Within r2SCAN+rVV10, Ge5F12 [P21/c] is found to have a calculated density of 4.07 g/cm³, a ΔE vs. competing phases of 6 meV/atom and an E_coh per atom of 4.17 eV atom⁻¹.
LuSbO₄ [P2₁/c, #14] was studied in DFT (PBE), where its calculated density equals 7.60 g/cm³, its ΔE vs. competing phases equals 26 meV/atom and its E_coh per atom equals 5.51 eV atom⁻¹.